Calculated properties

* Pa3Al [Pm-3m]: DFT-r2SCAN first-step mass gain due to Al uptake 18.7 %